DFT results

According to r2SCAN, As1 Co2 P1 Pd2 [P4mm, tetragonal] has a resistivity at 300 K (a) of 27 μΩ cm and a resistivity at 300 K (c) of 28 μΩ cm. According to r2SCAN, Nb1 Sn1 Zr1(100) [I4/mmm, tetragonal] (8.0-Å-thick slab) has a mean distance to the nearest neighbour of 2.868 Å, a distance between the film's outermost nuclei of 6.792 Å and a shortest distance between two atoms of 2.738 Å. At the r2SCAN level, Ag3 Au1 La2 Zn4 [P-4m2, tetragonal] (remark: elastically unstable) shows a density of 8.42 g/cm³. According to r2SCAN, Cl on Te's site next to P on Te's site in ZnTe [F-43m] (remark: the host may rearrange around Cl_Te–P_Te(-2); the host may rearrange around Cl_Te(-1)) has a binding energy (positive if they attract) (Cl_Te(-1) + P_Te(-1) → Cl_Te–P_Te(-2)) of -0.12 eV. According to r2SCAN, Cr1 Ga1 Rh6 [P4/mmm, tetragonal] has a magnetic moment of 0.00 μB per atom. At the r2SCAN+rVV10 level, Si(100) covered by ScS(100) shows a shortest distance across of 2.82 Å and an interface dipole of -1.88 eV. At the r2SCAN level, Ir2 Mg1 Rh1 Ru2 [P4mm, tetragonal] shows a volume of 14.2 Å³ per atom. At the r2SCAN level, Ag2 B1 Ga1 Se3 Te1 [P1, triclinic] shows a bulk modulus of 51 GPa. According to r2SCAN with HSE06 band edges, a-Al2O3 with a Bi3Ta metal gate (remark: a learned potential made the glass; doubtful) has a hole barrier of 3.87 eV. At the r2SCAN with HSE06 band edges level, N on O's site in SrB2O4 [Pbcn] (site 8d at 0.21 0.35 0.15, in the growth that favours it most) shows a formation energy with Fermi level at valence band top (charge +1) of 1.65 eV, a formation energy with Fermi level at valence band top (charge 0) of 2.38 eV and a formation energy with Fermi level at valence band top (charge -1) of 5.38 eV. At the r2SCAN level, the (B_Si + H_i) complex in sinoite (disilicon dinitride oxide) (remark: B_Si–H_i(-2) is lower with its parts further apart) shows a transition level above valence band (0/-2) of 4.21 eV. At the r2SCAN level, In1 N4 Sc1 Y2 [Cmmm, orthorhombic] (at 8 gigapascals) shows a volume of 12.9 Å³ per atom. According to PBEsol, Bi1 Ge2 In1 Se5 [Cm, monoclinic] has a volume of 25.5 Å³ per atom. According to r2SCAN, Mo2 Ta1 Zr1 [Imm2, orthorhombic] has a states at Fermi level with spin-orbit coupling of 0.78 per eV per atom. At the r2SCAN+rVV10 level, hexagonal antiperovskite Ba3SbN(10-10) shows a surface energy of 0.56 J/m². At the HSE06 level, YAgTe2 [P212121] shows a calculated band gap of 1.31 eV. At the vdW-DF2 level, Heusler Cu2MnIn shows a formation energy of 0.15 eV per atom. At the HSE06 level, Ag1 F6 Mg1 Pd1 [C2/c, monoclinic] shows a calculated band gap of 1.70 eV. At the r2SCAN+rVV10 level, C13H12CuN2O8 [P-1, triclinic] shows a mean Bader charge (N) of -1.34 e, a mean Bader charge (H) of 0.34 e, a mean Bader charge (Cu) of 1.18 e, a mean Bader charge (C) of 0.56 e and a mean Bader charge (O) of -1.24 e. At the HSE06 level, C8H18O12U [P-1, triclinic] shows a calculated band gap of 4.58 eV. According to r2SCAN, Sc6FeGe2 [P-62m] has a states at the Fermi level of 0.38 per eV per atom. According to r2SCAN, Ca2Ag7Al12 [P-6] has a reflectance (450 nm) of 70 %, a reflectance (550 nm) of 68 %, a reflectance (633 nm) of 65 % and a reflectance (650 nm) of 65 %. According to r2SCAN+D3(BJ), a sheet of InGaSe2 [Imm2] (2 layers) has a cleavage energy of 0.26 J/m². According to HSE03+SOC, Ag1 Au6 Li1 [Cmmm, orthorhombic] (uniaxial strain ε = +1.5% along [010]) has a calculated band gap of 0.00 eV. At the r2SCAN level, Au2 Mg3 Pd3 [Pmmm, orthorhombic] shows a resistivity times mean free path along worst axis of 19.0 ×10⁻¹⁶ Ω m². According to r2SCAN, B7 Ta1 Y3 [Cmcm, orthorhombic] has a volume of 12.3 Å³ per atom. According to r2SCAN+rVV10 with HSE06 band edges, CdF2(110)/CaTiO3(100) has a valence offset (film less substrate) of -2.43 eV and a conduction offset (film less substrate) of -1.13 eV. According to HISS, Cr1 Ni2(001) [I4/mmm, tetragonal] (21.3-Å-thick slab) has a calculated band gap of 0.00 eV. According to r2SCAN, defect chalcopyrite zinc thiogallate [I-4, tetragonal] has a mean longitudinal polar phonon of 40 meV. According to r2SCAN, the (110) surface of Nd7VO4Se8 [Pbam] (remark: may be polar) has a surface energy of 0.73 J/m². According to r2SCAN, Nb3 Pt8 W1 [Immm, orthorhombic] has a volume of 16.0 Å³ per atom. At the r2SCAN+rVV10 shifted to the HSE06 gap level, C19H18FNO [P2_1, monoclinic] shows a refractive index at 589 nm (along c) of 1.69, a refractive index at 589 nm (along b) of 1.82 and a refractive index at 589 nm (perpendicular to the bc plane) of 1.84.